Simulation summary

At the hybrid DFT (HSE06) level, RbO2Cl (Cmcm) shows a unit cell volume (Z = 4) of 335.5 Å³. At the DFT (r2SCAN) level, GaSc8S4 (I4/m) shows a unit cell volume of 522.1 Å³ and a number of formula units Z of 2.